DFT results

According to r2SCAN+U+rVV10 shifted to the HSE06 gap, FeYCsCl₆ in C2, No. 5 has a refractive index at 589 nm at 25° to the c axis of 1.68, a refractive index n along [010] at λ = 589 nm of 1.69 and a RI at 589 nm (vibration direction 26° from a) of 1.69.
According to r²SCAN, a neutral vacancy on the magnesium sublattice in tetragonal MgBa₂Si₂O₇ (under magnesium-rich conditions) has a ΔM_net of 0.0 μB.
At the r2SCAN+rVV10 level, a tetragonal SrGa₄ (101)/hexagonal LaCu₂ (101̄0) stack shows a work per unit area to separate the interface into two free surfaces of 2.68 J m⁻², a shortest nearest-neighbor distance across the interface of 2.43 Å and a Φ(SrGa₄) − Φ(LaCu₂) of 0.27 eV.
According to r2SCAN+rVV10, a tetragonal SnO (001)/cubic MgS (100) stack has a work per unit area to separate the interface into two free surfaces of 0.55 J m⁻², a shortest nearest-neighbor distance across the interface of 3.08 Å and an interfacial dipole shift of -0.45 eV.
At the HSE06 level, YRh2Au in P4/mmm shows a calculated band gap of 0.00 eV.
According to r²SCAN, Ga₂MgBa in P2₁/m, No. 11 has a mean Bader charge on barium atoms of 1.21 e, a mean Bader charge on magnesium atoms of 1.44 e and a mean Bader charge on gallium atoms of -1.32 e.
At the PBEsol level, V4SiC2 in Cmcm shows a ΔH_f of -0.61 eV/atom.
At the r²SCAN level, Al₃In₂As₄Sb in Imm2, No. 44 (lattice parameters set to Ga₂Al₃As₄Sb values) shows a m_e* of 0.28 mₑ.
According to r²SCAN, In₂AgMg₈ in P4/mmm, No. 123 has an imaginary part of the interband dielectric function at 3 eV of 5.0 and an imaginary part of the interband dielectric function at 5 eV of 0.93.
According to r²SCAN, SnTi₃O₈ in P2, No. 3 has a one-dimensional rms displacement of Ti atoms at 0 K of 0.039 Å, a one-dimensional rms displacement of Sn atoms at 0 K of 0.030 Å and a one-dimensional rms displacement of O atoms at 0 K of 0.053 Å.
According to r2SCAN+rVV10, a tetragonal CuGaSe₂ (110)/tetragonal AlGaAs₂ (100) [zincblende (110)] stack has a work per unit area to separate the interface into two free surfaces of 1.54 J m⁻², a shortest nearest-neighbor distance across the interface of 2.35 Å and an interfacial dipole shift of 0.0494 eV.
According to r²SCAN, Ag₅Pt₂ in C2/m, No. 12 has a L* value of 81, an a* of 0.00, a b* coordinate in CIELAB colour space of 5 and a C* of 5.
According to r2SCAN+U, Rb₂Co(H₂P₂O₇)₂·2H₂O in P1̄, No. 2 has a one-dimensional rms displacement of Rb atoms at 298 K of 0.161 Å, a one-dimensional rms displacement of Co atoms at 298 K of 0.112 Å, a one-dimensional rms displacement of H atoms at 298 K of 0.177 Å, a one-dimensional rms displacement of P atoms at 298 K of 0.113 Å and a one-dimensional rms displacement of O atoms at 298 K of 0.143 Å.
At the r2SCAN+rVV10 level, C₁₁H₁₅N₃O₃ in P2₁, No. 4 shows a ΔH_f of -0.17 eV/atom.
At the r²SCAN level, TiTaCr in Amm2 shows a total spin magnetic moment with spin-orbit coupling of 0.63 μB per formula unit.
According to r2SCAN+U, Ca3Y9Al18CrSiO48 in P1 has a m_h* at 15° from [111̄] of 11 mₑ, a m_h* at 20° from [11̄0] of 15 mₑ and an effective mass of holes at 21° to the ab-plane normal of 22 mₑ.
At the r²SCAN level, GaTi₄C₂ in Cmcm, No. 63 shows an elastic stiffness constant C11 of 350 GPa, an elastic stiffness constant C12 of 115 GPa, an elastic stiffness constant C13 of 97.8 GPa, an elastic stiffness constant C22 of 298 GPa, an elastic stiffness constant C23 of 116 GPa and an elastic stiffness constant C33 of 306 GPa.
According to PBEsol+DMFT, a (100)-oriented film of Ni₃Rh (~8 Å thick ({0001} of the parent hexagonal lattice), outermost Ni replaced by Fe) has a largest paramagnetic-state d-shell local moment at long times of 2.530 μB and a highest instantaneous on-site magnetic moment of the d electrons of 2.781 μB.
According to r2SCAN with HSE06 band edges, an yttrium interstitial in orthorhombic W₃Y₂O₁₂ (remark: further charges may be stable) has a triple donor level (3+/2+) above E_v of 3.47 eV and a triple donor level (3+/2+) below E_c of 2.69 eV.
According to r²SCAN, Dy₂O₆S in C2/c, No. 15 (calculated at 600 K) has a median group speed of heat-carrying modes in the direction of best heat conduction of 1.8 km/s and a median phonon scattering time for heat-carrying modes in the direction of best heat conduction of 2.2 ps.
According to r2SCAN+rVV10, GdKS₂ in R3̄m, No. 166 has a mass per unit volume of 4.15 g/cc, an energy relative to the most stable decomposition products of -190 meV/atom and a cohesive energy (E_coh) of 5.00 eV/atom.
According to HSE06, Ni₁₅O₂₈ in P1̄, No. 2 has a maximum magnitude of the atomic-sphere moment μ(Ni) of 1.68 μB and a maximum magnitude of the atomic-sphere moment μ(O) of 0.14 μB.
According to r²SCAN, Rh₄Mg₄La₃ in Immm, No. 71 (remark: metallic, and in good metals electrons carry most of the heat) has a bulk/shear modulus ratio of 3.32, a longitudinal sound velocity of 4.04 km/s, a v_t of 1.87 km/s, an average acoustic velocity of 2.11 km/s, a θ_Debye of 226 K and a minimum lattice thermal conductivity of 0.56 W/mK.
According to r²SCAN, Bi₂Pd₈Sc in Immm, No. 71 has a main component V_zz of the EFG tensor at Sc of 0.23 ×10²¹ V/m², an electric field gradient asymmetry η at the scandium nucleus of 0.79, a magnitude of C_Q(Sc) of 1.20 MHz, a highest Sc NQR frequency of 0.240 MHz, a main component V_zz of the EFG tensor at Bi of -19.2 ×10²¹ V/m² and an electric field gradient asymmetry η at the bismuth nucleus of 0.56.